According to r2SCAN+rVV10, ZnBeO2 (Pna21) has a magnetic moment per formula unit of 0.00 μB.

At the DFT (r2SCAN) level, CaZnOSe (P63mc) shows a magnetic moment per formula unit of 0.00 μB.

At the DFT (PBE) level, FeCu (P4/mmm) shows a magnetic moment per formula unit of 2.77 μB.

According to DFT (r2SCAN), kesterite CCdTS has a magnetic moment per formula unit of 0.00 μB.

According to DFT (r2SCAN), Y12MgCo5 (Immm) has a magnetic moment per formula unit of 0.00 μB.

At the DFT (r2SCAN) level, Si3B4O12 (R3) shows a magnetic moment per formula unit of 0.00 μB.

According to DFT (r2SCAN), Rh2FeAl (P4/mmm) (remark: other calculations of this phase find no net moment) has a magnetic moment per formula unit of 4.38 μB.

According to hybrid DFT (HSE06), NiCr2SnO6 (R3) (remark: another spin order may be lower) has a magnetic moment per formula unit of 4.0 μB.

At the HSEsol level, Mn2Au3Cu (P4/mmm) (remark: doubtful: it relaxed to a cell whose proportions differ from the given one's by over 8%) shows a magnetic moment per formula unit of 0.00 μB.

According to DFT (r2SCAN), HfTaGaB3 (Cmcm) has a magnetic moment per formula unit of 0.00 μB.

At the DFT (r2SCAN) level, hexagonal lithium peroxide shows a magnetic moment per formula unit of 0.00 μB.

At the r2SCAN+rVV10 level, HgCdSeS (Cc) shows a magnetic moment per formula unit of 0.00 μB.

According to r2SCAN+rVV10, Tl2SnSiTe4 (P21/c) has a magnetic moment per formula unit of 0.00 μB.

According to r2SCAN+rVV10, GaAlSb2 (Pmc21) has a magnetic moment per formula unit of 0.00 μB.

At the DFT (r2SCAN) level, ZrTi3As2 (P4/mmm) shows a magnetic moment per formula unit of 0.00 μB.

According to r2SCAN+rVV10, Cs5ScTe8 (I-4) has a magnetic moment per formula unit of 0.00 μB.

At the r2SCAN+rVV10 level, Ac3GeTe2I (I4122) shows a magnetic moment per formula unit of 0.00 μB.

According to DFT (PBE), NaSbO2 (sodium antimonite) (I-4) has a magnetic moment per formula unit of 0.00 μB.

According to DFT (r2SCAN), Na3Sn (I4/mmm) has a magnetic moment per formula unit of 0.00 μB.

According to DFT (r2SCAN), Cs2IrCl4IBr (I4mm) (remark: another spin order may be lower) has a magnetic moment per formula unit of 1.00 μB.

According to DFT (r2SCAN), Co2PtMn (Pmmm) has a magnetic moment per formula unit of 0.00 μB.

According to r2SCAN+rVV10, Cs2S2 (dicesium disulfide) (Immm) has a magnetic moment per formula unit of 0.00 μB.

At the DFT (r2SCAN) level, Na2TiF6 (sodium fluorotitanate) (P321) shows a magnetic moment per formula unit of 0.00 μB.

At the PBE0 level, FeBr2 (P-3m1) (remark: in its own antiferromagnetic order) shows a magnetic moment per formula unit of 0.00 μB.